[PET-OMat-S (machine-learned potential)] CaO2 in Pna21: unit-cell volume (Z = 4) = 154.3 Å³
[PBE] FeAg in R-3m: unit-cell volume (hexagonal axes) = 90.52 Å³, number of atoms in the cell = 6
[PBEsol] Ti2GeSi3 in C2: unit-cell volume = 170.5 Å³, number of formula units Z = 2
[HSE06] LiAl2PN4 in Pmn21: unit-cell volume = 157.4 Å³, number of atoms in the cell = 16